Simulation summary

Formula; Symmetry; Functional; Remark; Result
ZnMg2O3; Pmmm, No. 47; PET-OMAD-S (machine-learned potential); -; "unit-cell volume (Z = 2) 113.9 Å³; volume per atom 9.492 Å³"
Rh2TiW3; Fmm2, No. 42; DFT (r2SCAN); -; "unit-cell volume 376.5 Å³; number of formula units Z 4; volume per atom 15.69 Å³"
Sr24P13N35; Cm, No. 8; hybrid DFT (HSE06); -; "unit-cell volume 2110 Å³; number of formula units Z 2"
TiK2Br6; I4/m, No. 87; PET-OMat-S+D3(BJ) (machine-learned potential); -; "unit-cell volume (18 atoms) 547.0 Å³; volume per atom 30.39 Å³"
InAlSi2; P4/mmm; PET-MAD-S 1.6 (machine-learned potential); -; unit-cell volume (4 atoms) 73.60 Å³
In4Br7; R-3m, No. 166; r²SCAN+rVV10; -; "unit-cell volume (hexagonal axes) 2256 Å³; number of formula units Z 6"
CoVB4; P2/m, No. 10; DFT (r2SCAN); -; "unit-cell volume (24 atoms) 182.4 Å³; volume per atom 7.600 Å³"
Mn3BeTe4; P-4m2, No. 115; SevenNet-0 (machine-learned potential); not the ground state; "unit-cell volume 238.6 Å³; number of formula units Z 1; volume per atom 29.83 Å³"